DFT results

r2SCAN+rVV10 gives Rb₄NaCe₃S₈ (R3̄m, rhombohedral) a plasma frequency of 0.11 eV, a rms Fermi velocity of 0.10 ×10⁵ m/s, a resistivity times mean free path of 446 ×10⁻¹⁶ Ω m², a lowest plasma frequency of 0.02 eV, a highest plasma frequency of 0.14 eV and a resistivity times mean free path along best axis of 305 ×10⁻¹⁶ Ω m². r²SCAN gives Ca₆RuGa₂ (P6̄2m, hexagonal) a plasma frequency of 2.44 eV, a rms Fermi velocity of 3.29 ×10⁵ m/s, a resistivity times mean free path of 33.8 ×10⁻¹⁶ Ω m², a lowest plasma frequency of 1.38 eV, a highest plasma frequency of 3.76 eV and a resistivity times mean free path along best axis of 18.0 ×10⁻¹⁶ Ω m². r²SCAN gives MgRhCuZn (F4̄3m, cubic) a plasma frequency of 6.75 eV, a rms Fermi velocity of 7.96 ×10⁵ m/s and a resistivity times mean free path of 9.11 ×10⁻¹⁶ Ω m². r²SCAN predicts that LaCuZn₂ (Cmcm, orthorhombic) has a plasma frequency of 3.49 eV, a rms Fermi velocity of 4.68 ×10⁵ m/s, a resistivity times mean free path of 20.2 ×10⁻¹⁶ Ω m², a lowest plasma frequency of 3.26 eV, a highest plasma frequency of 3.89 eV and a resistivity times mean free path along best axis of 17.8 ×10⁻¹⁶ Ω m². r²SCAN gives Co₂AlB₂ (Cmmm, orthorhombic) a plasma frequency of 3.66 eV, a rms Fermi velocity of 3.55 ×10⁵ m/s, a resistivity times mean free path of 13.7 ×10⁻¹⁶ Ω m², a lowest plasma frequency of 2.49 eV, a highest plasma frequency of 4.19 eV and a resistivity times mean free path along best axis of 10.6 ×10⁻¹⁶ Ω m². r²SCAN predicts that YSi₂ (yttrium disilicide) (P6/mmm, hexagonal) has a plasma frequency of 7.12 eV, a rms Fermi velocity of 7.79 ×10⁵ m/s, a resistivity times mean free path of 8.12 ×10⁻¹⁶ Ω m², a lowest plasma frequency of 5.37 eV, a highest plasma frequency of 7.85 eV and a resistivity times mean free path along best axis of 6.89 ×10⁻¹⁶ Ω m². r²SCAN predicts that CrPd₅Ag₂ (I4/mmm, tetragonal) has a plasma frequency of 3.81 eV, a rms Fermi velocity of 3.36 ×10⁵ m/s, a resistivity times mean free path of 13.7 ×10⁻¹⁶ Ω m², a lowest plasma frequency of 3.17 eV, a highest plasma frequency of 4.10 eV and a resistivity times mean free path along best axis of 11.8 ×10⁻¹⁶ Ω m². r²SCAN gives Rh₃Al (P6₃/mmc, hexagonal) a plasma frequency of 3.80 eV, a rms Fermi velocity of 3.16 ×10⁵ m/s, a resistivity times mean free path of 12.2 ×10⁻¹⁶ Ω m², a lowest plasma frequency of 3.67 eV, a highest plasma frequency of 4.04 eV and a resistivity times mean free path along best axis of 10.1 ×10⁻¹⁶ Ω m². r²SCAN predicts that EuZn₂P₂ (P3̄m1, trigonal) has a plasma frequency of 1.20 eV, a rms Fermi velocity of 2.97 ×10⁵ m/s, a resistivity times mean free path of 116 ×10⁻¹⁶ Ω m², a lowest plasma frequency of 0.55 eV, a highest plasma frequency of 1.41 eV and a resistivity times mean free path along best axis of 87.0 ×10⁻¹⁶ Ω m². r²SCAN predicts that Sc₃Zr₂ (C2/m, monoclinic) has a plasma frequency of 2.18 eV, a rms Fermi velocity of 2.36 ×10⁵ m/s, a resistivity times mean free path of 26.2 ×10⁻¹⁶ Ω m², a lowest plasma frequency of 1.69 eV, a highest plasma frequency of 2.79 eV and a resistivity times mean free path along best axis of 17.2 ×10⁻¹⁶ Ω m². r²SCAN gives Ca₅Ag₂Au (I4/mcm, tetragonal) a plasma frequency of 3.19 eV, a rms Fermi velocity of 4.18 ×10⁵ m/s, a resistivity times mean free path of 21.7 ×10⁻¹⁶ Ω m², a lowest plasma frequency of 2.96 eV, a highest plasma frequency of 3.30 eV and a resistivity times mean free path along best axis of 20.1 ×10⁻¹⁶ Ω m². r²SCAN gives RhPdSb (P4/nmm, tetragonal) a plasma frequency of 3.35 eV, a rms Fermi velocity of 6.91 ×10⁵ m/s, a resistivity times mean free path of 30.9 ×10⁻¹⁶ Ω m², a lowest plasma frequency of 2.72 eV, a highest plasma frequency of 3.62 eV and a resistivity times mean free path along best axis of 27.3 ×10⁻¹⁶ Ω m². r²SCAN gives TiPdPt₆ (P4/mmm, tetragonal) a plasma frequency of 5.32 eV, a rms Fermi velocity of 4.26 ×10⁵ m/s, a resistivity times mean free path of 8.21 ×10⁻¹⁶ Ω m², a lowest plasma frequency of 5.01 eV, a highest plasma frequency of 5.47 eV and a resistivity times mean free path along best axis of 8.07 ×10⁻¹⁶ Ω m². r²SCAN gives SrNiCuGe (R3m) a plasma frequency of 4.84 eV, a rms Fermi velocity of 6.23 ×10⁵ m/s, a resistivity times mean free path of 14.6 ×10⁻¹⁶ Ω m², a lowest plasma frequency of 1.32 eV, a highest plasma frequency of 5.86 eV and a resistivity times mean free path along best axis of 10.1 ×10⁻¹⁶ Ω m². r²SCAN gives TaZn₂ (Fd3̄m, cubic) a plasma frequency of 4.15 eV, a rms Fermi velocity of 5.09 ×10⁵ m/s and a resistivity times mean free path of 14.9 ×10⁻¹⁶ Ω m². r²SCAN predicts that Sr₅Al₅Si (P6̄m2, hexagonal) has a plasma frequency of 2.51 eV, a rms Fermi velocity of 4.39 ×10⁵ m/s, a resistivity times mean free path of 36.0 ×10⁻¹⁶ Ω m², a lowest plasma frequency of 2.39 eV, a highest plasma frequency of 2.57 eV and a resistivity times mean free path along best axis of 34.0 ×10⁻¹⁶ Ω m². r²SCAN predicts that YPt₂GaGe (P4/nmm, tetragonal) has a plasma frequency of 4.79 eV, a rms Fermi velocity of 5.67 ×10⁵ m/s, a resistivity times mean free path of 12.7 ×10⁻¹⁶ Ω m², a lowest plasma frequency of 3.55 eV, a highest plasma frequency of 5.30 eV and a resistivity times mean free path along best axis of 10.1 ×10⁻¹⁶ Ω m². r²SCAN gives SrNiCu₂Ga₄ (R3̄m, rhombohedral) a plasma frequency of 5.38 eV, a rms Fermi velocity of 7.49 ×10⁵ m/s, a resistivity times mean free path of 13.3 ×10⁻¹⁶ Ω m², a lowest plasma frequency of 1.77 eV, a highest plasma frequency of 6.47 eV and a resistivity times mean free path along best axis of 9.39 ×10⁻¹⁶ Ω m². r²SCAN gives LaAl7 (Fm-3m) a plasma frequency of 6.72 eV, a rms Fermi velocity of 7.43 ×10⁵ m/s and a resistivity times mean free path of 9.45 ×10⁻¹⁶ Ω m². r²SCAN predicts that Ca3Ce2UN6 (C2/m) has a plasma frequency of 0.48 eV, a rms Fermi velocity of 0.47 ×10⁵ m/s, a resistivity times mean free path of 107 ×10⁻¹⁶ Ω m², a lowest plasma frequency of 0.42 eV, a highest plasma frequency of 0.52 eV and a resistivity times mean free path along best axis of 95.2 ×10⁻¹⁶ Ω m². r²SCAN predicts that Zr₂Cu₂P₃ (C2/m, monoclinic) has a plasma frequency of 2.39 eV, a rms Fermi velocity of 3.30 ×10⁵ m/s, a resistivity times mean free path of 31.4 ×10⁻¹⁶ Ω m², a lowest plasma frequency of 2.18 eV, a highest plasma frequency of 2.50 eV and a resistivity times mean free path along best axis of 26.4 ×10⁻¹⁶ Ω m². r²SCAN predicts that Ni2RuIr (Cm) has a plasma frequency of 5.53 eV, a rms Fermi velocity of 3.90 ×10⁵ m/s, a resistivity times mean free path of 6.97 ×10⁻¹⁶ Ω m², a lowest plasma frequency of 3.36 eV, a highest plasma frequency of 6.44 eV and a resistivity times mean free path along best axis of 5.27 ×10⁻¹⁶ Ω m². r2SCAN+rVV10 predicts that Y₂BiSb (R3̄m, rhombohedral) has a plasma frequency of 2.22 eV, a rms Fermi velocity of 7.04 ×10⁵ m/s, a resistivity times mean free path of 71.6 ×10⁻¹⁶ Ω m², a lowest plasma frequency of 2.21 eV, a highest plasma frequency of 2.22 eV and a resistivity times mean free path along best axis of 71.5 ×10⁻¹⁶ Ω m². r²SCAN predicts that MnPd₄Pt (P2/m, monoclinic) has a plasma frequency of 4.16 eV, a rms Fermi velocity of 2.85 ×10⁵ m/s, a resistivity times mean free path of 10.0 ×10⁻¹⁶ Ω m², a lowest plasma frequency of 3.52 eV, a highest plasma frequency of 4.45 eV and a resistivity times mean free path along best axis of 8.51 ×10⁻¹⁶ Ω m².